First-principles data

1. Mn<sub>2</sub>FeCoAl<sub>8</sub> (I4/mmm): DFT (r2SCAN) net magnetization 0.50 Bohr magnetons per atom
2. Zr<sub>5</sub>Sn<sub>3</sub>N (P6<sub>3</sub>/mcm): DFT (r2SCAN) unscreened Drude plasma energy 2.51 eV, minimum unscreened plasma energy over polarizations 2.15 eV, first (lowest) plasmon energy 16.73 eV, fraction of incident sunlight absorbed by an opaque specimen 50 %, T<sub>vis</sub> of a 10 nm film 25 %, hyperbolic bandwidth 0.00 eV
3. Sr<sub>3</sub>CuAg<sub>2</sub>As<sub>3</sub> (R32), P = 4 GPa: DFT (PBEsol) N(E) within ~0.2 eV of E<sub>F</sub> 0.194 states/eV per atom
4. Y2GaSbO7 (Imma): DFT (r2SCAN) average atomic basin volume of yttrium from Bader analysis 12.3 Å^3, average atomic basin volume of gallium from Bader analysis 7.3 Å^3, average atomic basin volume of antimony from Bader analysis 8.9 Å^3, average atomic basin volume of oxygen from Bader analysis 13.1 Å^3